rhombohedral As2Te2Se [No. 166]; derived from diffusion Monte Carlo on cohesion (with LDA's fixed nodes) and from the RPA on formation and cohesion (on r²SCAN's orbitals); RPA underestimation of the cohesive energy: 0.07 eV atom⁻¹